HSE06 hybrid DFT predicts that a H interstitial in grossular (Ca3Al2Si3O12) has a transition level (−/+) above Ev of 4.72 eV and a transition level (−/+) below Ec of 2.35 eV.
r2SCAN+rVV10 predicts that Tl2CuCl2F2 [Cmce, #64] has a magnetic moment of 0.00 μ_B/atom.
r2SCAN with HSE06 band edges predicts that the Pt vacancy in lisiguangite (BiCuPtS3) (in the growth that favours it most) has a formation energy E_f of the defect with charge 0 for a Fermi level at the top of the valence band of 1.49 eV and a formation energy E_f of the defect with charge -2 for a Fermi level at the top of the valence band of 2.60 eV.
r2SCAN+rVV10 with HSE06 band edges predicts that the I4/mmm WSi2(001)/Pnma Ca2Si(001) interface (remark: this method failed a lab check: a barrier's change between two metals on one substrate) has a Schottky barrier to the conduction band of 0.63 eV and a Schottky barrier to the valence band of 0.05 eV.
r2SCAN meta-GGA gives Na2AgMgF6 [P2_1/c, #14] an E_hull of 30 meV per atom, a cohesive energy (E_coh) of 3.92 eV atom⁻¹ and a density of 3.89 g/cm^3.
r2SCAN meta-GGA predicts that Ca2Au3ZnAl4 [P-4m2, #115] has a D(EF) with spin-orbit interaction of 0.40 per eV per atom.
r2SCAN+rVV10 gives CmTe2O5Br [I4/mmm, #139] a VB1–VB2 splitting in the spin channel of the VBM of 0.00 eV.
r2SCAN meta-GGA predicts that HfZr2Ni4Si4 [Immm, #71] has a main component Vzz of the EFG tensor at Hf of 4.79 ×10²¹ V/m², an asymmetry parameter of the electric field gradient at Hf of 0.26, an abs(CQ) for Hf of 391 MHz, a highest zero-field quadrupole resonance frequency of the Hf nuclei of 83.1 MHz, a main component Vzz of the EFG tensor at Zr of -4.09 ×10²¹ V/m² and an asymmetry parameter of the electric field gradient at Zr of 0.88.
r2SCAN meta-GGA gives a Ba substitutional on Hf paired with a N substitutional on O in baddeleyite-type HfO2 a binding energy (positive = bound) for Ba(Hf)′′ + N(O)^{•} -> (Ba(Hf)–N(O))′ of 2.16 eV and a binding energy (positive = bound) for Ba(Hf)′′ + N(O)′ -> (Ba(Hf)–N(O))′′′ of -0.84 eV.
r2SCAN+rVV10 predicts that CuNi(CN)4 [Cmcm, #63] has an abs(CQ) for Ni of 26.1 MHz and a highest zero-field quadrupole resonance frequency of the Ni nuclei of 13.2 MHz.
r2SCAN+rVV10 gives Rb2AgVSe4 [Fddd, #70] an electron DOS mass mde of 5.4 m_0, a 300 K effective density of conduction-band states NC of 3.2e+20 per cm³, a ΔE to next CB of 0.00 eV, an effective mass of holes of 1.2 m_0, a mh* (DOS) of 2.2 m_0 and an effective density of states at the valence band edge at 300 K of 8.1e+19 per cm³.
r2SCAN meta-GGA gives RhVO4 [Cmmm, #65] a reflectance at 450 nm of 31 %, a reflectance at 550 nm of 36 %, a reflectance at 633 nm of 39 % and a reflectance at 650 nm of 38 %.
r2SCAN with HSE06 band edges predicts that Al on Sc's site in ScAlTeO6 [P-31c] (in the growth that favours it most) (remark: further charges may be stable) has a formation energy E_f of the defect with charge +2 for a Fermi level at the top of the valence band of 1.32 eV, a formation energy E_f of the defect with charge +1 for a Fermi level at the top of the valence band of 0.43 eV and a formation energy E_f of the defect with charge 0 for a Fermi level at the top of the valence band of 1.43 eV.
r2SCAN meta-GGA predicts that BePbS2 [Pmc2_1, #26] (remark: without LO-TO splitting) has a highest phonon wavenumber at q = 0 (without LO–TO splitting) of 560 cm^-1.
r2SCAN meta-GGA predicts that LuCuO2 [R-3m, #166] (remark: without LO-TO splitting) has a highest phonon wavenumber at q = 0 (without LO–TO splitting) of 691 cm^-1.
r2SCAN+U predicts that Ag3Ni3PdO8 [C2/m] has an average partial charge on silver by Bader partitioning of 0.61 e, an average partial charge on nickel by Bader partitioning of 1.44 e, an average partial charge on palladium by Bader partitioning of 1.50 e and an average partial charge on oxygen by Bader partitioning of -0.96 e.